When tetragonal CuSbAs2 [I-42d] is calculated with r2SCAN+rVV10, the absorption cross section per particle volume (C_abs/V) for a small sphere immersed in water, 400 to 700 nm is 12 μm²/μm³ and the absorption cross section per particle volume (C_abs/V) for a small sphere immersed in water, 700 to 1350 nm is 5.1 μm²/μm³. When tetragonal NbRhPt2 [P4/mmm] is calculated with r2SCAN, the Nb 4d PDOS per atom integrated over occupied states is 4.0, the DOS-weighted average of E − EF over occupied Nb 4d states is -4.08 eV, the Rh 4d PDOS per atom integrated over occupied states is 8.3, the DOS-weighted average of E − EF over occupied Rh 4d states is -3.23 eV, the Pt 5d PDOS per atom integrated over occupied states is 8.9 and the DOS-weighted average of E − EF over occupied Pt 5d states is -4.38 eV. We ran r2SCAN on Sc3ZrSn2N2 [P3m1] and found that its stiffness coefficient c11 is 221 GPa, its stiffness coefficient c12 is 54.4 GPa, its stiffness coefficient c13 is 83.9 GPa, its stiffness coefficient c33 is 224 GPa, its stiffness coefficient c44 is 79.6 GPa and its stiffness coefficient c14 is -0.6 GPa. When monoclinic RhIrTe4 [P2/m] is calculated with r2SCAN+rVV10, the absorption cross section per particle volume (C_abs/V) for a small sphere immersed in water, 400 to 700 nm is 15 μm²/μm³ and the absorption cross section per particle volume (C_abs/V) for a small sphere immersed in water, 700 to 1350 nm is 7.0 μm²/μm³. When tetragonal BaNiIn3 [I4mm] is calculated with r2SCAN, the G is 25.2 GPa, the modulus of elasticity in tension is 65.4 GPa, the ν is 0.30, the crystal density is 6.95 g/cc, the K is 53.5 GPa and the universal elastic anisotropy index is 0.51. We ran r2SCAN on a (110) slab of tetragonal ScIn(PO4)2 [I-4m2] (top layer 2 O, then ScP and, on the other side, top layer 2 O, then InP) and found that its mean E_surf is 0.96 J m⁻², its height of occupied surface states above the valence-band maximum (VBM) is 0.39 eV, its E_CBM − ESS (lowest unoccupied surface state) is 0.77 eV and its half the trace of the mean surface stress tensor (tensile positive) is 2.7 N/m. We ran r2SCAN+rVV10 on tetragonal BaSi2As2 [P42mc] (T/K = 600) and found that its phononic part of the thermal conductivity for heat flow along the crystallographic a axis is 1.4 W/(m K), its κph ∥ b is 1.4 W/(m K) and its phonon thermal conductivity parallel to c is 1.3 W/(m K). When tetragonal Sr8AuAs5 [I-4] is calculated with r2SCAN+rVV10, the average Bader volume per Sr atom is 20.5 Å3, the average Bader volume per Au atom is 40.9 Å3 and the average Bader volume per As atom is 43.0 Å3. When C on N's site next to interstitial H in h-BN [P63/mmc] is calculated with r2SCAN (remark: C_N–H_i(-2) is lower with its parts further apart), the transition level (0/-2) above Ev is 4.31 eV. When ZrTeHI [R3m] is calculated with SevenNet-0+D3(BJ) (machine-learned potential), the V/N is 21.7 A^3/atom. We ran r2SCAN on a (001) slab of monoclinic Sr2Pt2In [C2/c] (top layer a half layer of In, then Sr) and found that its surface energy σ is 0.89 J m⁻². We ran r2SCAN on Pt2Al3 [P-3m1] and found that its ħω_p is 5.5 eV, its rms electron speed at EF is 1.06 ×10⁶ m/s, its logarithmic average phonon frequency ω_log is 21 meV, its λ-weighted rms phonon frequency √⟨ω²⟩ is 28 meV, its λ⟨ω²⟩ is 130 meV² and its phonon energy at which the cumulative electron-phonon coupling λ(ω) reaches half its total is 20 meV. When V5CN4 [R-3m] is calculated with MACE-MPA-0 (machine-learned potential), the elastic constant C44 is 108.4 GPa, the isotropic Poisson ratio (VRH) is 0.357, the polycrystalline longitudinal sound velocity is 8.116 km/s, the shear sound speed (polycrystalline) is 3.823 km/s and the elastic-constant Debye temperature TD is 624.5 K. When monoclinic Mo2ReSSe5 [Cm] is calculated with LDA (remark: doubtful: it includes the strain energy of another functional's geometry), the E_form is -0.60 eV per atom. When cubic CsFeO2 is calculated with HSE06, the theoretical Eg is 4.98 eV. We ran r2SCAN on tetragonal Zn2SnGeAs4 [I-4] (T/K = 300) and found that its κph is 16 W/(m K), its phonon thermal conductivity of the isotopically pure crystal is 16 W/(m K), its phonon thermal conductivity κph in grains of size 100 nm is 6.2 W/(m K), its lattice contribution to the thermal diffusivity is 9.6 mm²/s, its isochoric heat capacity per unit volume is 1.63 MJ/(m³ K) and its anharmonic phonon linewidth as a percentage of phonon frequency (weighted by heat capacity) is 0.86.